Q: What does Stillinger-Weber (force field) give for rhombohedral CdZnSeTe [R3m]?
A: The conventional cell volume (hexagonal axes) is 336.8 Å³ and the number of atoms in the cell is 12.

Q: What does HISS+SOC give for Ca2IrPtSn4 [Amm2]?
A: The unit cell volume (16 atoms) is 353.6 Å³.

Q: What does PBE give for Pb2SSe [P4/mmm]?
A: The cell volume V is 114.6 Å³ and the number of atoms in the cell is 4.

Q: What does rev-vdW-DF2 give for tetragonal stannic sulfide [P42/nmc]?
A: The volume of the unit cell (Z = 2) is 155.6 Å³ and the volume per atom is 25.94 Å³.

Task: estimate the r2SCAN result for tetragonal CoCuSn2 [I-4m2] (remark: doubtful).
Answer: unit-cell volume (8 atoms) 137.2 Å³

Task: estimate the r2SCAN result for hexagonal ZrTa2NbN4 [P-6m2].
Answer: volume of the conventional unit cell 87.32 Å³ and number of atoms in the cell 8

Task: estimate the r²SCAN+U result for monoclinic Mn3Pa2O8 [C2/m].
Answer: unit cell volume 346.3 Å³ and number of atoms in the cell 26

Task: estimate the r2SCAN result for monoclinic Be3Cd2STe4 [Cm].
Answer: unit cell volume (20 atoms) 503.0 Å³

Task: estimate the SevenNet-0 (machine-learned potential) result for orthorhombic Ge2InNbO6 [Amm2].
Answer: unit-cell volume 297.2 Å³ and number of atoms in the cell 20

Q: What does PBEsol give for monoclinic Pb2SnTiO6 [P21/c]?
A: The volume of the conventional unit cell (Z = 2) is 254.2 Å³ and the volume per atom is 12.71 Å³.

Q: What does PET-OMAD-S (machine-learned potential) give for cubic PtCu2Al [Fm-3m]?
A: The volume of the unit cell is 206.9 Å³ and the number of atoms in the cell is 16.

Task: estimate the PBEsol result for AlB2-type TaB2 [P6/mmm].
Answer: unit cell volume (3 atoms) 27.15 Å³ and volume per atom 9.050 Å³

Q: What does LAK give for sulvanite copper niobium sulfide [P-43m]?
A: The unit cell volume (8 atoms) is 175.1 Å³ and the volume per atom is 21.89 Å³.

Task: estimate the PET-OMat-S+D3(BJ) (machine-learned potential) result for orthorhombic K3TaNb2O9 [Cmmm].
Answer: unit cell volume (30 atoms) 390.9 Å³

Task: estimate the PBEsol result for tetragonal AgCuIn2Se4 [I-42m].
Answer: unit cell volume 409.5 Å³ and number of atoms in the cell 16

Q: What does r2SCAN give for orthorhombic FeMnNi3 [Imm2] (remark: doubtful: it relaxed to a cell whose proportions differ from the given one's by over 8%)?
A: The conventional cell volume (Z = 2) is 115.1 Å³ and the volume per atom is 11.51 Å³.

Q: What does PBE+D3(BJ) give for pyrite-type rhodium diselenide [Pa-3]?
A: The unit cell volume is 218.7 Å³ and the number of atoms in the cell is 12.

Task: estimate the MACE-MPA-0+D3(BJ) (machine-learned potential) result for triclinic C4H6N4O3S2 [P-1] (remark: doubtful: it relaxed to a cell whose proportions differ from the given one's by over 8%).
Answer: unit cell volume (Z = 2) 436.6 Å³

Q: What does r²SCAN+rVV10 give for orthorhombic strontium nickelate [Pnma]?
A: The conventional cell volume is 237.0 Å³, the number of atoms in the cell is 20 and the volume per atom is 11.85 Å³.

Q: What does HSE06 give for Hf2SbS [R3m]?
A: The volume of the unit cell (hexagonal axes) is 240.7 Å³, the number of atoms in the cell is 12 and the volume per atom is 20.06 Å³.

Task: estimate the r2SCAN result for tetragonal Al2CrTe4 [I4/m].
Answer: unit-cell volume (Z = 2) 448.0 Å³

Task: estimate the PBEsol result for trigonal Hf2TaC3 [P-3m1].
Answer: unit cell volume 70.46 Å³ and number of atoms in the cell 6

Task: estimate the PBEsol result for tetragonal Ti2MnIr2PdAl2 [P-4m2].
Answer: unit cell volume 109.6 Å³ and number of formula units Z 1

Task: estimate the PBEsol result for monoclinic PdCo2Ni [P21/m].
Answer: unit cell volume (Z = 2) 92.40 Å³